Computed values

Formula; Space group; Method; Result
Sr3Cu2Fe2O5S2; I4/mmm; SevenNet-l3i5 (machine-learned potential); unit cell volume (28 atoms) 416.8 Å³
Ca3In4Al2; No. 12; PBEsol; "unit cell volume 441.5 Å³; number of formula units Z 2"
NaAgBr2; No. 166; r²SCAN; unit cell volume (hexagonal axes, 12 atoms) 303.1 Å³
HfZrMoAu; No. 216; PET-OMat-S (machine-learned potential); "unit cell volume 303.3 Å³; number of formula units Z 4; volume per atom 18.96 Å³"
Na2CdCl4; No. 65; LDA; unit cell volume (14 atoms) 313.7 Å³
K2CaH4; I4/mmm; LDA; "unit cell volume 252.0 Å³; number of atoms in the cell 14; volume per atom 18.00 Å³"
RbBrF2; No. 194; PET-MAD-S 1.6 (machine-learned potential); "unit cell volume (8 atoms) 216.0 Å³; volume per atom 27.00 Å³"
GaAl3N4; P-43m; MACE-MPA-0 (machine-learned potential); "unit cell volume 87.29 Å³; number of formula units Z 1"
VMn11Ga2Al2; R-3m; r²SCAN; unit cell volume (hexagonal axes, Z = 3) 694.6 Å³
tetragonal CsAuI3 perovskite; -; PBEsol; "unit cell volume 791.4 Å³; number of atoms in the cell 20"
RbCuMgS2; No. 67; PBEsol; unit cell volume (20 atoms) 471.4 Å³
GeCl2; No. 62; PET-MAD-S 1.6+D3(BJ) (machine-learned potential); unit cell volume (Z = 4) 354.9 Å³
Cr2TeO6; No. 18; r²SCAN+U; unit cell volume (18 atoms) 187.6 Å³
Li4Ni3Fe4O11; No. 1; r²SCAN+U; unit cell volume (Z = 1) 197.6 Å³
BaNdAgS3; No. 63; r²SCAN+rVV10; "unit cell volume (24 atoms) 603.6 Å³; volume per atom 25.15 Å³"
ScZn3; No. 194; SevenNet-0 (machine-learned potential); "unit cell volume 134.5 Å³; number of atoms in the cell 8; volume per atom 16.81 Å³"